With HSE06, we obtain for Rb3TaS4 (Pnma, orthorhombic) a calculated bandgap of 3.8 eV.
With r²SCAN, we obtain for PrPd2As2 (I4/mmm) a ratio of absorption cross-section to particle volume for a small sphere suspended in water at wavelengths of 400 to 700 nm of 19 μm²/μm³ and a ratio of absorption cross-section to particle volume for a small sphere suspended in water at wavelengths of 700 to 1350 nm of 6.2 μm²/μm³.
Calculations on BaIr2Ge2 (P21/c, monoclinic) with r²SCAN yield a Ba 5d projected DOS at the Fermi level (states/eV per Ba atom) of 0.31, an Ir 5d projected DOS at the Fermi level (states/eV per Ir atom) of 0.34, a Ge 4s projected DOS at the Fermi level (states/eV per Ge atom) of 0.033 and a Ge 4p projected DOS at the Fermi level (states/eV per Ge atom) of 0.22.
Calculations on La3Pt2Ga4 (C2/m, monoclinic) with r²SCAN yield an average volume per atom of 23 Å³ per atom.
With r²SCAN, we obtain for Ca2Pt3AuGa4 (P-4m2, tetragonal) an electric field gradient (EFG) V_zz at calcium nuclei of 1.10 ×10²¹ V/m², a Ca quadrupolar asymmetry parameter η_Q of 0.26, a magnitude of the Ca quadrupole coupling constant of 1.08 MHz and a max. NQR freq. (Ca) of 0.230 MHz.
With HSE06, we obtain for CsKAgSb (P21/m, monoclinic) (-3.6% biaxial strain in (001), no Poisson relaxation) a mean nearest-neighbour distance of 3.166 Å, a min. Cs–1NN distance of 3.730 Å and a longest Cs–X distance (X = first-shell neighbor) of 4.118 Å.
With r2SCAN+rVV10 with HSE06 band edges, we obtain for a Br substitutional on I in TaTe4I (P-1, triclinic) (chemical potentials set by the host's decomposition products) a defect formation energy ΔH_D,q (q = 0, E_F = E_V) of 0.29 eV and a defect formation energy ΔH_D,q (q = -2, E_F = E_V) of 1.84 eV.
Calculations on Sr2CaAu2 (P4/mbm) with MACE-MPA-0 (machine-learned potential) yield a compression modulus of 31 GPa.
Calculations on AgPd3AuSn (P1, triclinic) with r²SCAN yield an average volume per atom of 17 Å³ per atom.
Calculations on an O vacancy in O0.6667Ge0.3333 glass (avg. over sites, E_F = 0 at the VBM, O2 molecule reference) with HSE06 (remark: this method failed its lab check; a learned potential made the glass) yield a formation energy of the defect with charge +2 of -2.32 eV, a formation energy of the defect with charge +1 of 0.60 eV, a formation energy of the defect with charge 0 of 2.85 eV, a formation energy of the defect with charge -1 of 8.25 eV and a formation energy of the defect with charge -2 of 13.00 eV.
With r²SCAN, we obtain for a (100)-oriented surface of FeNi6 (I4/mmm, tetragonal) (6.1 Å thick) a γ_surf of 2.5 J/m².
With r2SCAN with HSE06 band edges, we obtain for a Ti vacancy in TiNb3O6 (R-3, rhombohedral) (at the defect's most favorable μ limit) a defect formation energy ΔH_D,q (q = -4, E_F = E_V) of 6.78 eV.
With r2SCAN+rVV10, we obtain for amorphous Sb27Ge21As14S38 (remark: a learned potential made the glass) a high-frequency dielectric constant of 11.6 and a static relative permittivity of 19.2.
Calculations on CuAu-ordered GaAlN2 (P-4m2) (at 16 GPa) with GW (G0W0 from PBE) yield a calculated smallest direct gap of 4.916 eV.
Calculations on double perovskite tricalcium tellurate (evaluated at temperature T = 600 K) with r²SCAN yield a median free path ℓ of the phonons that carry heat of 10 nm, a thermal-conductivity-weighted median phonon group velocity of 3.5 km s⁻¹ and a median lifetime of the phonons responsible for heat conduction of 2.3 ps.
Calculations on a (51-2)-oriented surface of La3Si3Cl2 (C2/m, monoclinic) (SiCl termination above La2Si2Cl) with r2SCAN+rVV10 yield a workfunction of 3.1 eV.